Computed values

With PET-MAD-S 1.6 (machine-learned potential), we obtain for Al2CaTe4 (I422, tetragonal) a volume of the conventional unit cell (14 atoms) of 446.0 Å³. Calculations on Rb2NaRhF6 (Fm-3m) with r2SCAN meta-GGA yield a unit cell volume of 607.2 Å³ and a number of atoms in the cell of 40.